Formula & Symmetry & Theory & Volume of the unit cell [Å³] & Number of formula units Z \\
\hline
zinc-blende GaP & F-43m & DFT (r2SCAN) & 162.1 & 4 \\